{"formula": "Rh5Ni", "sg": "P4/mmm", "case": "at 4 GPa", "xc": "MACE-MPA-0 (machine-learned potential)", "minimum optical phonon frequency ω_min at the Γ point (imaginary modes negative) [cm-1]": 97.69}